{"compound": "Co3B7O13I", "space_group": "R3c", "method": "r2SCAN+U", "energy above the convex hull [meV per atom]": 0.0, "density ρ [g/cm³]": 4.33, "ΔHf (incl. SOC) [eV atom⁻¹]": -2.278}
{"compound": "tetragonal AlInAs2(100) [zincblende (110)]/tetragonal FeGa3(001) interface", "method": "r2SCAN+rVV10 with HSE06 band edges", "VBO (AlInAs2 relative to FeGa3) [eV]": -0.38, "CBO (AlInAs2 relative to FeGa3) [eV]": 0.10}
{"compound": "CuAs4S3Cl", "space_group": "#57", "method": "r2SCAN+rVV10", "hole effective mass along c [mₑ]": 1.1, "hole effective mass along b [mₑ]": 2.7, "m*h,a [mₑ]": 2.8}
{"compound": "Zr4Ir2Co", "space_group": "#166", "method": "GGA-PBEsol", "average DOS within approximately ±0.2 eV of the Fermi level [states/eV per atom]": 0.733, "spin polarisation in the vicinity of the Fermi level [%]": 20.54, "maximum atom-resolved spin moment [Bohr magnetons]": 0.935}
{"compound": "tetragonal trirutile CrTa2O6(001) surface", "system": "terminated by a half-occupied layer of CrO2, with TaO2 beneath, from the bulk band edges", "method": "r²SCAN", "surface electron affinity (EA) [eV]": 4.16}
{"compound": "La3Ni7Ag2", "space_group": "R-3m", "method": "r²SCAN", "ε1 at 633 nm": -2.5, "absorptive part ε2 of the complex permittivity for 633 nm light": 22}
{"compound": "La2CoIrO6", "space_group": "#14", "method": "r²SCAN", "dNN(Co–O) [Å]": 2.01, "dNN(Ir–O) [Å]": 2.01, "dNN(La–O) [Å]": 2.42}
{"compound": "Li2ThBr6", "space_group": "#162", "method": "r2SCAN+rVV10", "layer exfoliation energy [meV/Å^2]": 11.0, "E_exfoliation [meV per atom]": 51, "ionisation energy of the monolayer [eV]": 7.87}
{"compound": "UZr4N5", "space_group": "#87", "method": "r²SCAN", "mean Bader atomic volume of uranium [Å3]": 15.9, "mean Bader atomic volume of zirconium [Å3]": 11.9, "mean Bader atomic volume of nitrogen [Å3]": 12.3}
{"compound": "Am2Br5", "space_group": "#11", "method": "HSE", "calculated bandgap energy [eV]": 0.00}
{"compound": "Ba3Y4O9", "space_group": "#155", "method": "r2SCAN+rVV10", "bulk elastic modulus [GPa]": 113}
{"compound": "Rh9Ir2Pt", "space_group": "#123", "method": "r²SCAN", "volume [Å3/atom]": 13.9}
{"compound": "RuPd3GeSi3", "space_group": "#146", "method": "MACE-MPA-0 (machine-learned potential)", "stiffness matrix element C44 [GPa]": 44.34, "ν_VRH": 0.294, "vL (polycrystal) [km/s]": 4.446, "shear sound speed (polycrystalline) [km/s]": 2.400, "θD from the mean sound velocity [K]": 330.6}
{"compound": "Sc4Rh2PdZn", "space_group": "R-3m", "method": "r²SCAN", "remark": "metallic, and in good metals electrons carry most of the heat", "B/G": 2.74, "longitudinal sound velocity [km/s]": 5.23, "transverse sound velocity [km/s]": 2.59, "vm [km/s]": 2.91, "Debye temperature (ΘD) [K]": 335, "minimum lattice thermal conductivity κ_min [W/m-K]": 0.87}
{"compound": "LiFe2P3O10", "space_group": "#11", "method": "r2SCAN+U", "mean combined spin moment of each Fe atom and the polarization it induces [Bohr magnetons]": 4}
{"compound": "Bi3AlTe6", "space_group": "Cmc21", "method": "r2SCAN+rVV10", "valence-band separation Ev1 − Ev2 [eV]": 0.00}
{"compound": "NbOsTe4", "space_group": "#31", "method": "r2SCAN+rVV10", "ħω_p [eV]": 1.67, "root mean square (RMS) electron velocity on the Fermi surface [×10⁵ m/s]": 2.79, "ρ·λ [×10⁻¹⁶ Ω m²]": 53.8, "ħω_p,min [eV]": 0.92, "maximum plasma frequency [eV]": 2.54, "ρλ product along the best axis [×10⁻¹⁶ Ω m²]": 25.4}
{"compound": "Nb3Co3C", "space_group": "Fd-3m", "method": "r²SCAN", "PDOS(EF) of niobium 4d orbitals per eV per atom of Nb": 0.82, "PDOS(EF) of cobalt 3d orbitals per eV per atom of Co": 0.91, "PDOS(EF) of carbon 2p orbitals per eV per atom of C": 0.084}
{"compound": "ScAl7N8", "space_group": "Cm", "system": "Al 2p3/2 core level", "method": "HSE", "core-level-to-VBM binding energy difference [eV]": 70.76}
{"compound": "BaTa4O6", "space_group": "#123", "method": "LAK", "remark": "doubtful: it includes the strain energy of another functional's geometry", "ΔHf [eV atom⁻¹]": -2.68}
{"compound": "CuPd(110)/YB6(111) interface", "method": "r2SCAN+rVV10", "separation between the metal and substrate slabs [Å]": 1.66}
{"compound": "BaAu4Ga", "space_group": "C2/m", "method": "r²SCAN", "size of the Ga NMR quadrupolar coupling CQ [MHz]": 24.3, "max. NQR freq. (Ga) [MHz]": 12.3}
{"compound": "Sr7H12Br2", "space_group": "#174", "method": "r²SCAN", "electron Fröhlich coupling constant": 3.78, "binding energy of the electron polaron [meV]": 335, "hole Fröhlich coupling constant": 4.28, "binding energy E_pol of a hole polaron [meV]": 380, "effective LO phonon energy ħω_LO [meV]": 84}
{"compound": "Cs2BeCrSe4", "space_group": "Fddd", "method": "r2SCAN+rVV10", "mean combined spin moment of each Cr atom and the polarization it induces [Bohr magnetons]": 2}
{"compound": "chromium vanadate (CrVO4)", "space_group": "#13", "method": "r2SCAN+U", "energy above the convex hull [meV per atom]": 46, "density ρ [g/cm³]": 4.81}
{"compound": "SrIrGaO6", "space_group": "#149", "system": "Ga-site Zn (Zn_Ga), 1 in every 6 substituted", "method": "r2SCAN+SOC", "remark": "doubtful: it includes the strain energy of another functional's geometry", "substitution energy [eV]": 2.54}
{"compound": "Rb2KIrBr6", "space_group": "#225", "method": "r2SCAN+rVV10", "electron density-of-states effective mass [mₑ]": 1.5, "Nc at 300 K [cm⁻³]": 4.4e+19, "energy separation between the two lowest conduction bands [eV]": 0.45, "effective mass of a hole (m*h) [mₑ]": 2.7, "hole density-of-states effective mass [mₑ]": 11, "effective density of states for holes at T = 300 K [cm⁻³]": 9.4e+20}
{"compound": "CsAuF4", "space_group": "Immm", "method": "r²SCAN", "band center of the strongest IR absorption [cm^-1]": 576, "integrated IR intensity (strongest peak) [km/mol]": 318, "total infrared intensity [km/mol]": 808, "highest LO frequency of the IR-active modes [cm^-1]": 627}
{"compound": "SrIrGa2", "space_group": "#63", "method": "r²SCAN", "average QTAIM charge of Sr [e]": 1.37, "average QTAIM charge of Ir [e]": -1.58, "average QTAIM charge of Ga [e]": 0.10}
{"compound": "In5P4Sb", "space_group": "#119", "system": "(001) biaxial strain, ε = -1%", "method": "PET-OMAD-S (machine-learned potential)", "energy difference ΔE with respect to the unstrained lattice [meV per atom]": 1.305, "average of the two in-plane principal stresses (tension taken as positive) [GPa]": -0.772}
{"compound": "Zn3BeO4", "space_group": "#31", "system": "missing Be atom (V_Be)", "method": "r2SCAN with HSE06 band edges", "zero-phonon line for hole capture in charge state -2 [eV]": 2.01, "Franck-Condon shift dFC for capture of a hole by a center of charge -2 [eV]": 0.33, "PL peak position for radiative hole capture by the -2 charge state [eV]": 1.68, "PL band width W(300 K) for hole capture by the -2 state [eV]": 0.31}
{"compound": "non-crystalline TiAlOx (Ti:Al = 79:21)", "method": "r²SCAN", "remark": "a learned potential made the glass", "static k value": 24.958}